Q: What does DFT-r2SCAN give for LaY<sub>3</sub>O<sub>6</sub> (#5)?
A: The largest Pockels coefficient is 0.40 pm/V, the largest n3r is 3.03 pm/V and the largest n3r over the permittivity along the field is 0.22 pm/V.

Task: estimate the DFT-PBEsol result for RbMgInF<sub>4</sub> (#107) (remark: without LO-TO splitting).
Answer: top optical phonon 452 cm⁻¹

Task: estimate the DD-RSH-CAM result for K substituting for Ba in BaHfN<sub>2</sub> (#129).
Answer: transition level above valence band (0/-1) 0.26 eV and transition level below conduction band (0/-1) 2.35 eV

Q: What does r2SCAN+rVV10 give for AgCd<sub>2</sub>InS<sub>4</sub> (#8)?
A: The bulk modulus is 59 GPa.

Q: What does r2SCAN+U+rVV10 give for HgTiVI<sub>6</sub> (#149)?
A: The mean electron mass is 3.10 electron masses.

Q: What does HSE06 + spin-orbit coupling give for conduction-band electrons in Sr<sub>3</sub>In<sub>2</sub>P<sub>4</sub> (#58)?
A: The Seebeck coefficient at 600 K (doping 1e+18 per cm³) is -442 μV/K, the Seebeck coefficient at 600 K (doping 1e+19 per cm³) is -265 μV/K and the Seebeck coefficient at 600 K (doping 1e+20 per cm³) is -154 μV/K.

Task: estimate the DFT-r2SCAN result for BaPdGa<sub>3</sub> (#63).
Answer: states at the Fermi level per eV per atom of its element (Ba 5d) 0.36, states at the Fermi level per eV per atom of its element (Pd 4d) 0.20, states at the Fermi level per eV per atom of its element (Ga 4s) 0.042 and states at the Fermi level per eV per atom of its element (Ga 4p) 0.31

Task: estimate the DFT-HSE06 result for La<sub>2</sub>Ti<sub>2</sub>O<sub>7</sub> (#12).
Answer: electronic permittivity 3.62, refractive index 1.90, birefringence 0.043, reflectance below the gap 0.097 and electronic polarisability 20.2 Å³ per formula unit

Task: estimate the HSE06 + spin-orbit coupling result for conduction-band electrons in Ca<sub>3</sub>Ir(CN)<sub>3</sub> (#176).
Answer: Seebeck coefficient at 900 K (doping 1e+18 per cm³) -602 μV/K, Seebeck coefficient at 900 K (doping 1e+19 per cm³) -405 μV/K, Seebeck coefficient at 900 K (doping 1e+20 per cm³) -215 μV/K and Seebeck coefficient at 900 K (doping 1e+21 per cm³) -70 μV/K

Task: estimate the DFT-r2SCAN result for LaMgPt<sub>2</sub>Ga<sub>2</sub> (#164).
Answer: absorption of a small sphere in water (400 to 700 nm) 22 μm²/μm³ and absorption of a small sphere in water (700 to 1350 nm) 5.5 μm²/μm³

Task: estimate the PET-OMat-S (machine-learned potential) result for Sc<sub>3</sub>Cu<sub>2</sub>Zn (#123).
Answer: lowest optical phonon at the zone centre (negative if imaginary) 100.1 cm⁻¹

Q: What does r2SCAN+rVV10 give for Fm-3m Pd(100) on P-3m1 SnSe2(0001)?
A: The shortest distance across is 2.40 Å and the interface dipole is -0.17 eV.

Task: estimate the PET-OMat-S (machine-learned potential) result for c-Zr<sub>3</sub>N<sub>4</sub> (#220) (-2% (001) biaxial strain) (remark: without LO-TO splitting).
Answer: top optical phonon 660 cm⁻¹

Q: What does DFT-r2SCAN give for Fe<sub>3</sub>Pd<sub>12</sub>Au (#123)?
A: The states at the Fermi level per eV per atom of its element (Fe 3d) is 0.36, the states at the Fermi level per eV per atom of its element (Pd 4d) is 0.63 and the states at the Fermi level per eV per atom of its element (Au 5d) is 0.21.

Q: What does MS2 give for LiV<sub>3</sub>O<sub>8</sub> (#11)?
A: The energy of formation is -2.4 eV per atom.

Task: estimate the DFT-r2SCAN result for V<sub>3</sub>C (#59) (remark: doubtful).
Answer: energy relative to the Cmcm structure 28.03 meV/atom

Q: What does r2SCAN+rVV10 give for a (10-2)-oriented ZrSe<sub>2</sub>S surface (#11)?
A: The surface energy is 0.3 J/m².

Q: What does DFT-r2SCAN give for V3P (P42/n)?
A: The elastic constant (C11) is 302 GPa, the elastic constant (C12) is 203 GPa, the elastic constant (C13) is 140 GPa, the elastic constant (C33) is 357 GPa, the elastic constant (C44) is 114 GPa and the elastic constant (C66) is 140 GPa.

Q: What does DFT-r2SCAN give for hexagonal Ho(OH)<sub>3</sub>?
A: The rms displacement along one axis at 0 K (Ho) is 0.032 Å, the rms displacement along one axis at 0 K (O) is 0.060 Å and the rms displacement along one axis at 0 K (H) is 0.151 Å.

Q: What does DFT-HSE06 give for Rb2VI3F (Immm) (on the lattice of K2VI3F)?
A: The mean distance to the nearest neighbour is 2.854 Å and the mean distance from the Rb site to its 7 nearest neighbours is 3.569 Å.

Q: What does HSE06 + spin-orbit coupling give for conduction-band electrons in Cs<sub>2</sub>SrV<sub>4</sub>O<sub>12</sub> (#123)?
A: The Seebeck coefficient at 900 K (doping 1e+18 per cm³) is -770 μV/K, the Seebeck coefficient at 900 K (doping 1e+19 per cm³) is -571 μV/K, the Seebeck coefficient at 900 K (doping 1e+20 per cm³) is -374 μV/K and the Seebeck coefficient at 900 K (doping 1e+21 per cm³) is -184 μV/K.

Task: estimate the HSE06+D3(BJ) result for beta-O (R-3m).
Answer: largest spin moment on one atom 0.831 μB and energy relative to the C2/m structure 3.46 meV/atom

Task: estimate the DFT-r2SCAN result for CuAu5Bi4 (I4).
Answer: states at the Fermi level 0.43 per eV per atom

Task: estimate the r2SCAN+rVV10 result for non-crystalline La<sub>0.61</sub>Si<sub>0.22</sub>Al<sub>0.11</sub>Zr<sub>0.06</sub>O<sub>1.64</sub> (remark: a learned potential made the glass).
Answer: harmonic heat capacity (100 K) 0.185 J/(g K), harmonic heat capacity (150 K) 0.265 J/(g K), harmonic heat capacity (200 K) 0.323 J/(g K), harmonic heat capacity (250 K) 0.366 J/(g K), harmonic heat capacity (300 K) 0.397 J/(g K) and harmonic heat capacity (400 K) 0.440 J/(g K)

Q: What does DFT-r2SCAN give for TiCu3 (Fm-3m)?
A: The density of states within about 0.2 eV of the Fermi level is 0.700 states/eV per atom and the mean Fermi velocity is 3.492 10⁵ m/s.

Task: estimate the DFT-r2SCAN result for Y<sub>2</sub>PdAl (#225).
Answer: energy of formation -0.6 eV per atom

Task: estimate the DFT-r2SCAN result for ScZr4 (Imma).
Answer: bulk modulus 85 GPa

Q: What does r2SCAN+rVV10 give for CsNaSr<sub>2</sub>Cl<sub>6</sub> (#146)?
A: The hole mass (in the ab plane) is 4.6 m_e and the hole mass (along c) is 13 m_e.

Q: What does r2SCAN+rVV10 give for Cs<sub>2</sub>RbMg<sub>2</sub>Br<sub>7</sub> (#139)?
A: The nearest neighbours (Mg–Br) is 2.64 Å, the nearest neighbours (Cs–Br) is 3.60 Å and the nearest neighbours (Rb–Br) is 3.70 Å.

Q: What does DFT-r2SCAN give for Zr<sub>12</sub>IrIn<sub>3</sub> (#123)?
A: The plasma frequency is 2.50 eV, the rms Fermi velocity is 2.37 ×10⁵ m/s, the resistivity times mean free path is 20.6 ×10⁻¹⁶ Ω m², the lowest plasma frequency is 2.10 eV, the highest plasma frequency is 2.67 eV and the resistivity times mean free path along best axis is 17.9 ×10⁻¹⁶ Ω m².

Task: estimate the r2SCAN+SOC result for La<sub>2</sub>AuCu (#123).
Answer: density of states within about 0.2 eV of the Fermi level 0.808 states/eV per atom and mean Fermi velocity 4.566 10⁵ m/s

Task: estimate the DFT-r2SCAN result for Ba<sub>5</sub>Ca<sub>2</sub>Ta<sub>3</sub>O<sub>15</sub> (#87).
Answer: states at Fermi level with spin-orbit coupling 0.29 per eV per atom